DFT results

Q: What does r2SCAN with HSE06 band edges give for amorphous HfO2 with a crystalline Zr3NbN4 metal gate (remark: a learned potential made the glass; doubtful)?
A: The p-type Schottky barrier is 4.505 eV.

Q: What does r2SCAN meta-GGA give for Ba3Sc2TeO9 (P63mc)?
A: The E above hull is 0.0 meV per atom, the atomization energy per atom is 5.78 eV atom⁻¹, the ρ is 5.86 g/cm^3 and the energy of formation including the spin-orbit interaction is -2.973 eV atom⁻¹.

Q: What does r2SCAN+rVV10 give for NaAg3ZrTe4 (P-43m)?
A: The second-order elastic constant C11 is 47.1 GPa, the second-order elastic constant C12 is 24.4 GPa and the second-order elastic constant C44 is 3.1 GPa.

Q: What does r2SCAN shifted to the HSE06 gap give for AcBiCd2O6 (R3)?
A: The calculated absorption onset relative to the band gap is 0.75 eV, the direct-transition absorption onset at α = 10 × 10⁴ cm⁻¹ is 3.37 eV, the direct absorption coefficient at 589 nm is 0.00 per μm and the theoretical maximum power conversion efficiency of a 0.5 μm thick solar cell from direct absorption is 5.2 %.

Task: estimate the r2SCAN meta-GGA result for Mg6Sn2N (Fm-3m).
Answer: imaginary dielectric function ε2 (interband only) at 0.5 eV 36, imaginary dielectric function ε2 (interband only) at 0.75 eV 9.4, imaginary dielectric function ε2 (interband only) at 1 eV 3.9, imaginary dielectric function ε2 (interband only) at 1.25 eV 13, imaginary dielectric function ε2 (interband only) at 1.5 eV 18 and imaginary dielectric function ε2 (interband only) at 2 eV 27

Q: What does HSE06 hybrid DFT give for Ag_Cd in zinc-blende cadmium selenide (remark: further charges may be stable)?
A: The (0/-) thermodynamic transition level above the valence band edge is 0.49 eV and the (0/-) thermodynamic transition level below the conduction band edge is 1.03 eV.

Q: What does r2SCAN+rVV10 give for Bi2Se (P-3m1)?
A: The ρ is 8.60 g/cm^3, the energy above the convex hull of competing phases is 19 meV per atom, the atomization energy per atom is 2.82 eV atom⁻¹ and the D(EF) is 0.10 per eV per atom.

Task: estimate the DFT-LDA result for WC-type MoN (P-6m2).
Answer: lowest q = 0 optical phonon frequency ν_opt (minus sign if imaginary) 525.7 cm⁻¹

Task: estimate the r2SCAN meta-GGA result for Na3BP2 (P21/c).
Answer: heat of formation -0.47 eV atom⁻¹

Task: estimate the r2SCAN meta-GGA result for BaIr3Sn2 (P6/mmm).
Answer: real permittivity ε′ at 633 nm -2.9 and absorptive part ε2 of the complex permittivity for 633 nm light 17

Q: What does r2SCAN+rVV10 with HSE06 band edges give for tetragonal InGaP2(100) [zincblende (110)] on top of cubic CsCl(110)?
A: The valence band discontinuity ΔEv (positive if higher in InGaP2) is 3.14 eV and the conduction band discontinuity ΔEc (positive if higher in InGaP2) is -1.67 eV.

Task: estimate the r2SCAN+rVV10 result for a self-trapped hole (STH) in arsenic triselenide (Pnma) (remark: The perfect crystal gains by a distortion that a defect or a carrier set off in another calculation, so it is probably unstable at 0 K, and these numbers are for the undistorted form; no self-trapped carrier was found).
Answer: EST 0.00 eV

Q: What does r2SCAN meta-GGA give for a (100) slab of Sc2TiO5 (Cmcm)?
A: The surface energy σ is 0.96 J/m^2.

Q: What does r2SCAN and r2SCAN+rVV10 give for Ba4BiSbO (I4mm) (remark: signs depend on the cell's orientation)?
A: The ionic part of the EO coefficient r33 is -2.00 pm/V, the ionic part of the EO coefficient r51 is 3.02 pm/V and the ionic part of the EO coefficient r13 is 2.08 pm/V.

Q: What does r2SCAN meta-GGA give for Ga2SiSe (I-42d)?
A: The second-order elastic constant C11 is 97.9 GPa, the second-order elastic constant C12 is 48.7 GPa, the second-order elastic constant C13 is 44.8 GPa, the second-order elastic constant C33 is 102 GPa, the second-order elastic constant C44 is 47.3 GPa and the second-order elastic constant C66 is 50.2 GPa.

Q: What does r2SCAN meta-GGA give for RbEu(SO4)2 (C2/c)?
A: The band gap pressure coefficient is 20.9 meV/GPa, the calculated dE_g/d ln V is -0.66 eV, the calculated dE_g^dir/d ln V is -0.54 eV, the slope of ln(magnetic moment) vs. ln(volume) is 0.07 and the bulk modulus B is 31.8 GPa.

Q: What does optB88-vdW give for Hf2TaSe3Te3 (P3m1) (-3% biaxial strain in the (0001) plane)?
A: The average DOS within approximately ±0.2 eV of the Fermi level is 0.443 states/eV per atom, the strain energy Es is 19.48 meV per atom and the avg. in-plane stress (+ = tension) is -3.932 GPa.

Q: What does DFT (PBEsol) give for LaAlTe2 (Pm)?
A: The CBM effective mass is 0.36 mₑ.

Task: estimate the HSEsol result for Sr6AsP2At3 (C2/m) (C2/m order with 33% unlike pairs) (remark: doubtful: it includes the strain energy of another functional's geometry).
Answer: ΔE relative to the C2/m ordered structure (67% unlike pairs) 0.345 meV per atom

Task: estimate the r2SCAN+rVV10 result for Na2MgUTe4 (P2/m).
Answer: heat of formation -1.08 eV atom⁻¹

Task: estimate the r2SCAN+rVV10 result for a film of rock-salt HoS(100) on orthorhombic Ag2SO4(011) (remark: this method failed a lab check: work of separation).
Answer: work of separation (WoS) 1.85 J/m^2

Q: What does r2SCAN+rVV10 give for the Ag(001)/ZrO2(001) (baddeleyite type) interface (remark: this method failed a lab check: a work of adhesion's change between two substrates)?
A: The interfacial cleavage energy is 0.780 J/m^2, the work of adhesion (capped at twice the metal surface energy) is 0.784 J/m^2 and the contact angle θ is 113 deg.
In experiments on Ag on ZrO2, the work of adhesion is 0.43 J/m² (liquid metal).

Task: estimate the r2SCAN meta-GGA result for a (211) slab of Pd2TiIn (Fm-3m).
Answer: surface energy σ 1.59 J/m^2

Q: What does r2SCAN meta-GGA give for CaAu2Ge (Pnma)?
A: The worst-axis ρ0λ is 25.2 ×10⁻¹⁶ Ω m².